Compound & Space group & Functional & Volume of the conventional unit cell [Å³] & Number of formula units Z \\
\hline
rock-salt stannous selenide & Fm-3m, #225 & PET-OMAD-S (machine-learned potential) & 210.3 & 4 \\